Computed values

PET-MAD-S 1.6 (machine-learned potential) gives tetragonal AlGaNa (P4/nmm, tetragonal) a cell volume (6 atoms) of 128.1 Å³.

PBEsol gives rhombohedral scandium orthoaluminate (ScAlO3) (R3c, rhombohedral) a unit cell volume (hexagonal axes) of 292.6 Å³ and a number of atoms in the cell of 30.

r2SCAN gives monoclinic As4HfNiPd3Ti2 (Pm, monoclinic) a cell volume V of 182.5 Å³, a number of formula units Z of 1 and a volume per atom of 16.59 Å³.

r2SCAN gives orthorhombic MgO3RbSc (Cmcm, orthorhombic) a unit cell volume of 337.4 Å³ and a number of formula units Z of 4.